Simulation summary

Compound, Symmetry, Theory, Result
FrYTe2, #194, PET-MAD-S 1.6 (machine-learned potential), unit cell volume (Z = 2) 323.9 Å³; volume per atom 40.48 Å³
Rb3TeF, #221, LDA, unit-cell volume (5 atoms) 154.8 Å³